Formula; Symmetry; Case; Method; Remark; Result
tetragonal ZrO₂ (001) on an orthorhombic NiSi (001) substrate; -; -; r2SCAN+rVV10; "an idealized interface; this method failed its lab check"; "inverse interface capacitance with frozen ions 0.0 m²/F; added equivalent oxide thickness with frozen ions 0.0 Å"
ScRh3B; Pm-3m; -; r²SCAN; -; "shear modulus 104 GPa; Young's modulus 269 GPa"
C₁₀H₁₀Ru; Pnma, no. 62; shear strain of +3% between the [100] and [001] directions; HSE06+D3; -; calculated band gap 5.17 eV
La₂MgRh₃Si₄; P4̄m2, no. 115; -; r²SCAN; -; "colour CIELAB (L*) 74; colour CIELAB (a*) 3; colour CIELAB (b*) 7; colour CIELAB (C*) 8"
ZrMn2B2; I4/mmm; -; r²SCAN; -; "lattice constant a 3.445 Å; lattice constant c 9.232 Å; density 6.749 g/cm³; mean distance to the nearest neighbour 2.154 Å; shortest distance between two atoms 1.881 Å"
orthorhombic YCuS₂ (101) with a cubic ZnS (100) overlayer, lattice match 2; -; -; r2SCAN+rVV10 with HSE06 band edges; -; "valence offset (film less substrate) -0.209 eV; conduction offset (film less substrate) 0.543 eV"
InPuSn₂Br₈; P2/m, no. 10; -; r2SCAN+rVV10 shifted to the HSE06 gap; -; "calculated onset above band gap 0.46 eV; onset of direct absorption at 10 per μm 3.91 eV; direct absorption at 589 nm 0.036 per μm; efficiency of an ideal solar cell 0.5 μm thick by direct absorption 9.9 %"
Na₃BaSr₂Bi₃; Amm2, no. 38; -; r2SCAN+rVV10 shifted to the HSE06 gap; -; "refractive index at 589 nm (along a) 3.37; refractive index at 589 nm (along b) 4.44; refractive index at 589 nm (along c) 4.82"
YBiSe3; P21/m; -; HSE06+SOC; -; "undoped conductivity over relaxation time (best conducting, 600 K) 0.00028 ×10¹⁸ per Ω m s; undoped conductivity over relaxation time (best conducting, 900 K) 0.012 ×10¹⁸ per Ω m s; undoped conductivity over relaxation time (second, 600 K) 0.00022 ×10¹⁸ per Ω m s; undoped conductivity over relaxation time (second, 900 K) 0.012 ×10¹⁸ per Ω m s; undoped conductivity over relaxation time (third, 600 K) 6.8e-05 ×10¹⁸ per Ω m s; undoped conductivity over relaxation time (third, 900 K) 0.0036 ×10¹⁸ per Ω m s"
K₂Hg₂(SO₃)Cl₄; P2₁/m, no. 11; -; r²SCAN; -; "field gradient Vzz (S) -2.82 ×10²¹ V/m²; field gradient's asymmetry (S) 0.26; quadrupole coupling size (S) 4.74 MHz; highest NQR line (S) 2.40 MHz"
TcP₃; Pnma, no. 62; CB electrons; HSE06+SOC; -; "highest power factor over relaxation time (300 K) 9.2 ×10¹⁰ W/(m K² s); highest power factor over relaxation time (600 K) 33 ×10¹⁰ W/(m K² s); highest power factor over relaxation time (900 K) 61 ×10¹⁰ W/(m K² s)"
ordered In₀.₇₅Al₀.₂₅N; Cm, no. 8; -; r2SCAN+SOC; The undoped crystal's own electrons and holes change the coefficient by 10 μV/K or more up to 10¹⁹ per cm³ at 900 K, and the second set's often at heavier doping and lower temperature too. Those values, of which some even have their sign reversed, hang on the gap, and on giving electrons and holes the same relaxation time. r2SCAN usually makes a gap too narrow. HSE06 gives these bands a gap of 1.42 eV; "undoped Seebeck coefficient (600 K) -511 μV/K; undoped Seebeck coefficient (900 K) -340 μV/K"
Pb₇Se₄Te₃; Cm, no. 8; substitutional I on the Se site (site 4 of 4), 1 out of 12; PBEsol; -; "lattice constant a 7.714 Å; lattice constant b 4.431 Å; lattice constant c 25.46 Å; mean distance from the doped site to its 6 nearest neighbours 3.329 Å; change in volume per atom 1.490 %"
CaRhBi₃; Amm2, no. 38; -; r2SCAN+rVV10; -; "nearest neighbours (Rh–Bi) 2.77 Å; nearest neighbours (Ca–Rh) 3.20 Å"
Cr5Si3; I4/mcm; -; r²SCAN; -; "elastic constant (C11) 322 GPa; elastic constant (C12) 72.2 GPa; elastic constant (C13) 38.3 GPa; elastic constant (C33) 315 GPa; elastic constant (C44) 115 GPa; elastic constant (C66) 123 GPa"
CrRh₃O₆; Pc, no. 7; -; r²SCAN; the magnetic order is undecided; net moment 0.30 μB per atom
tetragonal AlInAs₂ (112) [zincblende (110)] with a tetragonal CdGeAs₂ (110) overlayer, lattice match 3; -; -; r2SCAN+rVV10 with dielectric-dependent hybrid r2SCAN band edges; not checked against measurements; "valence offset (film less substrate) 0.27 eV; conduction offset (film less substrate) -0.86 eV"
WZnAl₂; I4/mmm, no. 139; -; MS-PBEl; -; energy of formation -0.12 eV per atom
MgScCo₄B₄; P4/mmm, no. 123; neutral Mg vacancy, periodic cell with 40 atoms; HSE06; -; density of states within about 0.4 eV of the Fermi level 0.234 states/eV per atom
Eu₂MgH₆; P3̄m1, no. 164; -; r²SCAN; -; bulk modulus 52 GPa
Rb2K6Au2O; P-31m; -; r²SCAN; -; "daylight through a 10 nm film 90 %; width of hyperbolic range 0.00 eV; mean interband ε2 from 800 to 2500 nm 8.9"
Y₂Pt₄Al₃Ge; P4̄m2, no. 115; -; r²SCAN; -; states at the Fermi level 0.33 per eV per atom
KTl₂NdBr₆; R3, no. 146; -; r2SCAN+rVV10 shifted to the HSE06 gap; 4f levels left out; "onset of direct absorption at 1 per μm 4.86 eV; calculated onset above band gap 0.15 eV; onset of direct absorption at 10 per μm 4.90 eV; direct absorption at 589 nm 0.00 per μm; efficiency of an ideal solar cell 0.5 μm thick by direct absorption 0.0 %"
Y8CuIn3; P63mc; -; r²SCAN; -; "mean Bader charge (Y) 1.26 e; mean Bader charge (Cu) -2.71 e; mean Bader charge (In) -2.46 e"
Ti₂WO₆; C2/m, no. 12; -; GW (G₀W₀@HSE06); -; "distance between the two spins' valence tops 3.05 eV; distance between the two spins' conduction bottoms 0.37 eV; quasiparticle weight at valence top 0.74; quasiparticle weight at conduction bottom 0.74"
CuAs₂O₄ (copper(II) metaarsenite); P4₂/mbc, no. 135; -; r²SCAN; -; "highest mode slope 3.6 cm-1/GPa; highest mode Gruneisen parameter 0.14; least Gruneisen parameter of modes from 50 cm-1 -1.5; bulk modulus 30 GPa"
BaTa₂O₆ (barium metatantalate); P4/mmm, no. 123; -; PBEsol; without LO-TO splitting; top optical phonon 884 cm⁻¹
PdGa₂Br₆Cl₂; C2/m, no. 12; -; r2SCAN+rVV10; -; "energy above hull 0.0 meV/atom; cohesive energy 2.88 eV/atom; density 4.05 g/cm³"
KTbS₂; R3̄m, no. 166; -; r2SCAN+rVV10; -; "elastic constant (C11) 103 GPa; elastic constant (C12) 27.0 GPa; elastic constant (C13) 27.7 GPa; elastic constant (C33) 79.1 GPa; elastic constant (C44) 31.9 GPa; elastic constant (C14) 11.3 GPa"
MgFe₃B₄; Cmcm, no. 63; -; r²SCAN; -; "magnetisation 0.21 T; spin polarisation at Fermi level -26 %"
Ba₃Zn₂Ga₃; Cmcm, no. 63; -; r²SCAN; -; "states at the Fermi level per eV per atom of its element (Ba 5d) 0.65; states at the Fermi level per eV per atom of its element (Zn 3d) 0.012; states at the Fermi level per eV per atom of its element (Ga 4s) 0.027; states at the Fermi level per eV per atom of its element (Ga 4p) 0.65"
FeO; C2/c; -; r2SCAN+U; -; calculated least direct gap 1.80 eV